At the r2SCAN meta-GGA level, Ge$_2$PtRhSr in P4/nmm, No. 129 shows a V$_{zz}$(Sr) of 1.17 ×10²¹ V/m², an electric field gradient asymmetry η at the strontium nucleus of 0.00, a magnitude of C$_Q$(Sr) of 8.63 MHz, a Sr NQR frequency ν$_{NQR}$ (highest line) of 1.44 MHz and an electric field gradient asymmetry η at the rhodium nucleus of 0.00.

At the r2SCAN meta-GGA level, In$_5$PtY in P4/mmm, No. 123 shows a real relative permittivity (n² − k²) at 633 nm of -3.3 and an absorptive part ε$_2$ of the complex permittivity for 633 nm light of 29.

According to r2SCAN meta-GGA, Fe$_3$Ir in Immm, No. 71 has an elastic constant C$_{11}$ of 322 GPa, an elastic constant C$_{12}$ of 168 GPa, an elastic constant C$_{13}$ of 154 GPa, an elastic constant C$_{22}$ of 368 GPa, an elastic constant C$_{23}$ of 114 GPa and an elastic constant C$_{33}$ of 354 GPa.

At the r2SCAN meta-GGA level, yttrium dititanate in Cmc2$_1$, No. 36 shows a ΔE(VB1–VB2) of 0.00 eV.

According to HSE06 hybrid DFT, the point defect C$_{\mathrm{O}}$ in melt-quenched amorphous La$_{20}$Al$_{20}$O$_{60}$ (mean over sites) (remark: this method missed its lab check; a learned potential made the glass) has an E$_t$ − E$_V$, vertical transition -2 → -1 of 2.76 eV and an E$_c$ − E$_{vert}$(-2→-1) of 2.50 eV.

At the r2SCAN meta-GGA level, CuAlOSe in P4/nmm shows a free-carrier plasma frequency of 2.00 eV, an rms Fermi velocity ⟨v_F²⟩^(1/2) of 2.93 ×10⁵ m/s, an electrical resistivity times electron MFP of 40.2 ×10⁻¹⁶ Ω m², a minimum plasma frequency of 1.00 eV, a maximum plasma frequency of 2.34 eV and a product of resistivity and electron mean free path along the most favourable axis of 30.0 ×10⁻¹⁶ Ω m².

At the r2SCAN meta-GGA level, dibarium silicide in Fm-3m, No. 225 shows a G-modulus of 12.2 GPa, an elastic modulus (E) of 30.9 GPa, a Poisson ratio of 0.27, a ρ of 3.94 g cm⁻³, a bulk modulus B of 22.5 GPa and an elastic anisotropy (universal index) of 1.1.

At the r2SCAN+U+rVV10 level, KTi₂Br₆ in C2/m, no. 12 shows an atomic volume of 31.6 A^3/atom.

At the r2SCAN meta-GGA level, Ag$_2$CuPt$_3$ in P-3m1, No. 164 shows an occupation n_5d per Pt atom of 9.1, an E$_F$-referenced center of mass of the occupied Pt 5d partial DOS of -3.05 eV, an occupation n_3d per Cu atom of 9.8, an E$_F$-referenced center of mass of the occupied Cu 3d partial DOS of -2.21 eV, an occupation n_4d per Ag atom of 9.9 and an E$_F$-referenced center of mass of the occupied Ag 4d partial DOS of -4.58 eV.

At the r2SCAN meta-GGA level, the point defect V$_{\mathrm{Ti}}^{0}$ in anatase titanium dioxide (30-atom cell) (remark: doubtful) shows a largest atomic spin magnetic moment of 0.735 μB.

According to r2SCAN+rVV10, GaSe$_3$Y in P3m1, No. 156 (on the lattice of YInSe3) has a computed E$_{gap}$ of 0.27 eV.

At the r2SCAN meta-GGA level, AuSr$_3$ in Cmcm, No. 63 shows a ρ of 4.60 g cm⁻³, a ΔE vs. competing phases of 12 meV/atom, a cohesive energy of the solid of 2.64 eV atom⁻¹ and a DOS(E$_F$) of 1.00 per eV per atom.